First-principles data

formula  symmetry  case  method  remark  result
KTiO(OH)3  P213  (110) surface  r²SCAN  -  valence band maximum below the vacuum level 6.2 eV
CaRu₂O₆  No. 162  -  r²SCAN  -  average spin moment per Ru atom including induced moments 2.51 μ_B
LaAlSi₂  No. 164  -  r²SCAN  -  density 4.24 g cm⁻³; E_hull (compound itself excluded from the hull) -5 meV atom⁻¹; cohesive energy (E_coh) 4.78 eV atom⁻¹; N(EF) 0.29 per eV per atom
PdPtBi₂  No. 164  -  r²SCAN  -  ρλ product along the least favorable axis 13.5 ×10⁻¹⁶ Ω m²
Cu₃(PO₄)F₃  No. 146  -  r²SCAN+U  -  Néel temperature 49 K; mean-field transition temperature TMF 72 K; Curie-Weiss temperature θCW -45 K; bandwidth of the spin-wave dispersion 41 meV; speed of the fastest magnons 12 km/s
rock-salt SrSe  No. 225  O_Se, under the most favorable growth conditions for the defect  r²SCAN+rVV10 with HSE06 band edges  -  defect formation energy at mid-gap 1.38 eV
anduoite (RuAs₂)  -  temperature: 300, bands: hse06, carriers: electrons, doping: 19  strained cells' stresses (r²SCAN)  -  longitudinal modulus M passed to AMSET 322 GPa
BaV₂O₅  No. 59  -  r²SCAN+U  -  B/G 1.79; vl 5.14 km/s; transverse wave speed cT 2.91 km/s; mean sound speed 3.24 km/s; Debye temperature 395 K; κL,min 1.0 W/(m K)
Sr2CdZn4Sn3  P-4m2  -  r²SCAN  -  Vzz(Sr) 2.18 ×10²¹ V/m²; Sr quadrupolar asymmetry parameter ηQ 0.78; unsigned quadrupole coupling constant (QCC) of Sr 16.1 MHz; highest Sr NQR frequency 2.55 MHz; Vzz(Cd) -8.70 ×10²¹ V/m²; Cd quadrupolar asymmetry parameter ηQ 0.00
RbAgCmTe₃  No. 63  -  r²SCAN+rVV10  -  mean energy of the occupied curium 5f states measured from EF -2.95 eV; 5s orbital population per Te atom (occupied states) 1.8; barycentre of the filled part of the Te 5s band referenced to the Fermi energy -10.25 eV; 5p orbital population per Te atom (occupied states) 4.6; barycentre of the filled part of the Te 5p band referenced to the Fermi energy -1.62 eV
I-43d Th3P4(110) on F-43m BP(110)  -  -  r²SCAN+rVV10  -  interfacial work of separation 1.81 J m⁻²; shortest nearest-neighbor distance across the interface 1.94 Å; interface dipole potential step ΔV -0.962 eV
Li₂AgAl₂  No. 166  -  r²SCAN  -  mean atoms-in-molecules (AIM) charge on Li 0.84 e; mean atoms-in-molecules (AIM) charge on Ag -2.39 e; mean atoms-in-molecules (AIM) charge on Al 0.35 e
CsRbCd₂SbP  No. 164  -  r²SCAN  -  volume 36 Å^3/atom
CsYBe₂Br₈  No. 148  -  r²SCAN+rVV10  -  effective mass of holes in the a–b plane 4.3 m_e
struvite (NH₄MgPO₄·6H₂O)  -  Vac_O, 2a site (0, 0.45, 0.28), in equilibrium with the host's decomposition products  r²SCAN+rVV10 with HSE06 band edges  further charges may be stable  energy of formation for net charge +2 with the electron chemical potential at the VBM -3.26 eV; energy of formation for net charge 0 with the electron chemical potential at the VBM 1.47 eV
Hf₂FePtSb₂  No. 122  300 K  r²SCAN  -  median free path ℓ of the phonons that carry heat 71 nm; median velocity of the phonons responsible for heat conduction 2.4 km/s; median lifetime of the phonons responsible for heat conduction 26 ps
Ba₃MnSn₂O₉  No. 164  -  r²SCAN+U  -  volume 13 Å^3/atom
Ba₂SrPbSe₄  No. 10  -  r²SCAN+rVV10  -  occupied Se 4p band centre relative to the VBM -1.24 eV
In₅Ga₂  No. 2  -  r²SCAN  -  real permittivity ε′ at 633 nm -36; imaginary permittivity ε″ at 633 nm 22
Co3ZnGa3  Ia-3d  -  r²SCAN  -  computed band-gap energy 0.0 eV
LaMgAu₄Zn₂  No. 166  -  r²SCAN  -  R at λ = 450 nm 62 %; R at λ = 550 nm 63 %; R at λ = 633 nm 70 %; R at λ = 650 nm 70 %
ErCuS₂  No. 62  Erᵢ  r²SCAN with HSE06 band edges  -  300 K emission peak width (FWHM) for capture of a VBM hole by the +2 charge state 0.33 eV
Y₂Cr₄Ge₃C₃  No. 15  -  r²SCAN  -  heat of formation -0.3 eV atom⁻¹
Pd7AlGe2  I4/mmm  -  r²SCAN  -  unscreened Drude plasma energy 4.62 eV; lowest unscreened intraband plasma energy over electric-field directions 4.28 eV; plasmonic figure of merit −ε′/ε″ at 633 nm 0.43; solar absorptivity of the opaque material 36 %; visible light transmittance of a 10 nm film 26 %; bandwidth of hyperbolic dispersion 0.00 eV